Computed values

At the r²SCAN level, CuAuI2 [Cmme] shows a volume of the unit cell of 497.9 Å³ and a number of atoms in the cell of 16. At the r²SCAN level, D019 Zr3Al shows a cell volume of 168.6 Å³ and a number of atoms in the cell of 8. According to r²SCAN, InOsO4 [P21/c] has a unit cell volume of 141.8 Å³ and a number of formula units Z of 2. According to PET-OMAD-S (machine-learned potential), Al4P2AsSb [No. 8] has a volume of the conventional unit cell of 368.0 Å³ and a number of formula units Z of 2. At the LDA level, ZnWO4 [No. 15] shows a volume of the unit cell (24 atoms) of 267.6 Å³. According to r2SCAN+rVV10, Al2Te3 [No. 12] has a unit cell volume of 665.0 Å³ and a number of formula units Z of 4. According to PBEsol, NiAl5 [No. 164] has a unit cell volume of 88.91 Å³ and a number of atoms in the cell of 6. At the r²SCAN level, Ga3NPSb [No. 156] shows a conventional cell volume of 118.6 Å³, a number of atoms in the cell of 6 and a volume per atom of 19.76 Å³. At the SevenNet-0 (machine-learned potential) level, TaNbCN [R3m] shows a conventional cell volume (hexagonal axes, Z = 3) of 134.9 Å³ and a volume per atom of 11.24 Å³. According to HISS, Zn3GaAlS6 [No. 160] has a cell volume V (hexagonal axes) of 634.6 Å³ and a number of atoms in the cell of 33. At the r2SCAN+rVV10 level, LaCmCl6 [No. 174] shows a unit cell volume (8 atoms) of 203.6 Å³. At the r2SCAN+rVV10 level, Mg2CdHg2Te5 [No. 21] shows a cell volume V of 1366 Å³ and a number of formula units Z of 4. According to PET-OMat-S (machine-learned potential), TaPO5 [No. 15] has a volume of the unit cell of 375.3 Å³, a number of formula units Z of 4 and a volume per atom of 13.41 Å³. According to r²SCAN, Y4SiBi3 [No. 139] has a unit-cell volume of 481.1 Å³, a number of formula units Z of 2 and a volume per atom of 30.07 Å³. According to r²SCAN, Na2MnP [No. 129] has a volume of the unit cell (16 atoms) of 377.0 Å³. At the HSE06 level, HfMoZr4N6 [No. 6] shows a unit-cell volume of 137.9 Å³ and a number of formula units Z of 1.